Calculated properties

1. Hf2ZrNi4Ge4 (space group Immm): r2SCAN interband ε2 (3 eV) 16, interband ε2 (5 eV) 12
2. BiSe2 (space group C2/m): r2SCAN with spin–orbit coupling (remark: The undoped crystal's own electrons and holes change the coefficient by 10 μV/K or more up to 10¹⁸ per cm³ at 600 K and up to 10¹⁹ at 900 K, and the second set's often at heavier doping and lower temperature too. Those values hang on the gap, and on giving electrons and holes the same relaxation time. r2SCAN usually makes a gap too narrow. HSE06 gives these bands a gap of 0.70 eV) undoped Seebeck coefficient (third, 300 K) -535 μV/K, undoped Seebeck coefficient (third, 600 K) -348 μV/K, undoped Seebeck coefficient (third, 900 K) -259 μV/K